Within r2SCAN, CeZn5 (space group P6/mmm) is found to have a volume-normalized absorption cross section of a small nanosphere in water (400–700 nm) of 14 μm²/μm³ and a volume-normalized absorption cross section of a small nanosphere in water (700–1350 nm) of 4.4 μm²/μm³.
Within r2SCAN, Nb₂Co₂Zn (space group P4/mbm) is found to have a volume-normalized absorption cross section of a small nanosphere in water (400–700 nm) of 8.5 μm²/μm³ and a volume-normalized absorption cross section of a small nanosphere in water (700–1350 nm) of 3.7 μm²/μm³.
Sc₂MgAu₃ (space group P4/mmm) was studied in r2SCAN, where its volume-normalized absorption cross section of a small nanosphere in water (400–700 nm) equals 28 μm²/μm³ and its volume-normalized absorption cross section of a small nanosphere in water (700–1350 nm) equals 5.4 μm²/μm³.
Within r2SCAN, TaNbMnFe (space group F4̄3m) is found to have a volume-normalized absorption cross section of a small nanosphere in water (400–700 nm) of 8.8 μm²/μm³ and a volume-normalized absorption cross section of a small nanosphere in water (700–1350 nm) of 3.5 μm²/μm³.
Within r2SCAN, Y4MgAl12 (space group Im-3m) is found to have a volume-normalized absorption cross section of a small nanosphere in water (400–700 nm) of 11 μm²/μm³ and a volume-normalized absorption cross section of a small nanosphere in water (700–1350 nm) of 3.3 μm²/μm³.
Ba₃Si₂N₄ (space group Imma) was studied in r2SCAN, where its volume-normalized absorption cross section of a small nanosphere in water (400–700 nm) equals 9.8 μm²/μm³ and its volume-normalized absorption cross section of a small nanosphere in water (700–1350 nm) equals 16 μm²/μm³.
RuIr₅B₄ (space group C2/m) was studied in r2SCAN, where its volume-normalized absorption cross section of a small nanosphere in water (400–700 nm) equals 16 μm²/μm³ and its volume-normalized absorption cross section of a small nanosphere in water (700–1350 nm) equals 6.4 μm²/μm³.
Sc₂BiSe (space group R3̄m) was studied in r2SCAN, where its volume-normalized absorption cross section of a small nanosphere in water (400–700 nm) equals 15 μm²/μm³ and its volume-normalized absorption cross section of a small nanosphere in water (700–1350 nm) equals 8.8 μm²/μm³.
AgMnO₃ (space group Cmmm) was studied in r²SCAN+U, where its volume-normalized absorption cross section of a small nanosphere in water (400–700 nm) equals 13 μm²/μm³ and its volume-normalized absorption cross section of a small nanosphere in water (700–1350 nm) equals 4.2 μm²/μm³.
BaPd (space group P6₃/mmc) was studied in r2SCAN, where its volume-normalized absorption cross section of a small nanosphere in water (400–700 nm) equals 20 μm²/μm³ and its volume-normalized absorption cross section of a small nanosphere in water (700–1350 nm) equals 7.9 μm²/μm³.
TiNi₄Ir (space group F4̄3m) was studied in r2SCAN, where its volume-normalized absorption cross section of a small nanosphere in water (400–700 nm) equals 9.4 μm²/μm³ and its volume-normalized absorption cross section of a small nanosphere in water (700–1350 nm) equals 3.4 μm²/μm³.
Pd5AuSe8 (space group F-43m) was studied in r2SCAN, where its volume-normalized absorption cross section of a small nanosphere in water (400–700 nm) equals 19 μm²/μm³ and its volume-normalized absorption cross section of a small nanosphere in water (700–1350 nm) equals 5.3 μm²/μm³.
Within r²SCAN+rVV10, Y6Ge2BiSe3 (space group C2/m) is found to have a volume-normalized absorption cross section of a small nanosphere in water (400–700 nm) of 14 μm²/μm³ and a volume-normalized absorption cross section of a small nanosphere in water (700–1350 nm) of 5.0 μm²/μm³.
TlHfH₂Cl₈ (space group C2/m) was studied in r²SCAN+rVV10, where its volume-normalized absorption cross section of a small nanosphere in water (400–700 nm) equals 4.5 μm²/μm³ and its volume-normalized absorption cross section of a small nanosphere in water (700–1350 nm) equals 10 μm²/μm³.
Within r2SCAN, Mg₂Ga₉Sn (space group P4/mmm) is found to have a volume-normalized absorption cross section of a small nanosphere in water (400–700 nm) of 2.9 μm²/μm³ and a volume-normalized absorption cross section of a small nanosphere in water (700–1350 nm) of 0.75 μm²/μm³.
Within r2SCAN, GdMg₂Ag (space group Fm3̄m) is found to have a volume-normalized absorption cross section of a small nanosphere in water (400–700 nm) of 20 μm²/μm³ and a volume-normalized absorption cross section of a small nanosphere in water (700–1350 nm) of 7.7 μm²/μm³.
LaGaSb2 (space group C2221) was studied in r²SCAN+rVV10, where its volume-normalized absorption cross section of a small nanosphere in water (400–700 nm) equals 12 μm²/μm³ and its volume-normalized absorption cross section of a small nanosphere in water (700–1350 nm) equals 5.1 μm²/μm³.
Within r2SCAN, La₆Au₃N₂ (space group I4/mmm) is found to have a volume-normalized absorption cross section of a small nanosphere in water (400–700 nm) of 32 μm²/μm³ and a volume-normalized absorption cross section of a small nanosphere in water (700–1350 nm) of 8.1 μm²/μm³.
MnNi₅Al₄ (space group P4/mmm) was studied in r2SCAN, where its volume-normalized absorption cross section of a small nanosphere in water (400–700 nm) equals 22 μm²/μm³ and its volume-normalized absorption cross section of a small nanosphere in water (700–1350 nm) equals 7.2 μm²/μm³.
Cu5ZnAl2 (space group P4/mmm) was studied in r2SCAN, where its volume-normalized absorption cross section of a small nanosphere in water (400–700 nm) equals 21 μm²/μm³ and its volume-normalized absorption cross section of a small nanosphere in water (700–1350 nm) equals 1.2 μm²/μm³.
Within r2SCAN, ZrNb₂W (space group P4/mmm) is found to have a volume-normalized absorption cross section of a small nanosphere in water (400–700 nm) of 12 μm²/μm³ and a volume-normalized absorption cross section of a small nanosphere in water (700–1350 nm) of 4.2 μm²/μm³.
LaMg₂Cu (space group Cmcm) was studied in r2SCAN, where its volume-normalized absorption cross section of a small nanosphere in water (400–700 nm) equals 21 μm²/μm³ and its volume-normalized absorption cross section of a small nanosphere in water (700–1350 nm) equals 4.2 μm²/μm³.
Hf₅N₄ (space group I4/m) was studied in r2SCAN, where its volume-normalized absorption cross section of a small nanosphere in water (400–700 nm) equals 19 μm²/μm³ and its volume-normalized absorption cross section of a small nanosphere in water (700–1350 nm) equals 4.6 μm²/μm³.
Within r2SCAN, MgInGa₂ (space group Cmcm) is found to have a volume-normalized absorption cross section of a small nanosphere in water (400–700 nm) of 5.6 μm²/μm³ and a volume-normalized absorption cross section of a small nanosphere in water (700–1350 nm) of 2.5 μm²/μm³.